rhombohedral AuInGe₂O₆ (space group #146) by r2SCAN+rVV10 => cell volume (hexagonal axes, 30 atoms) 317.6 Å³
zinc-blende aluminum antimonide by RPBE+D3 => cell volume 237.4 Å³, number of atoms in the cell 8